| formula | space group | method | remark | ratio of κL along the most conductive direction to that along the least conductive at room temperature (Boltzmann transport, HSE06) | κL along the lowest-κ direction at room temperature (HSE06, BTE) [W/m-K] | orientation-averaged phonon thermal conductivity at room temperature calculated with the HSE06 hybrid functional [W/m-K] |
|---|---|---|---|---|---|---|
| Ga2 O8 V3 | C2/c | Boltzmann equation in the hybrid HSE06 | without scattering by spins | 1.60 | 14.57 | 19.8 |